compound  space group  case  measured  functional  electronic specific-heat coefficient γ [mJ/(mol K²)]
PtCo2Pd  P3m1  -  -  PBEsol+DMFT  81.12
Ti₂Au  No. 139  -  -  PBEsol+DMFT  3.312
Zn₃CuS₄  No. 215  -  -  PBEsol+DMFT  7.632
Ti₃Se  No. 63  -  -  PBEsol+DMFT  8.852
BaRhIrSi2  I-4m2  -  -  PBEsol+DMFT  2.790
Ti₃Mo₂  No. 139  -  Ti0.6Mo0.4 (alloy, Im-3m): Sommerfeld coefficient = 6.1 mJ/(mol K²) (quenched, nominal composition, low-temperature specific heat)  PBEsol+DMFT  23.905
LaNi₄Al₂  No. 139  -  -  PBEsol+DMFT  14.392
Fe₃Ge₂  No. 166  -  -  PBEsol+DMFT  82.30
Ru2Al3  I4/mmm  -3% biaxial strain in the (110) plane  -  PBEsol+DMFT  2.920
Cr3Si-type Nb₃Rh  -  -  -  PBEsol+DMFT  9.076
Sc₅FeZn₄ (110) surface  No. 123  4.6 Å film  -  PBEsol+DMFT  39.92
Mn₂FeCo₃Si₆  No. 12  -  -  PBEsol+DMFT  20.32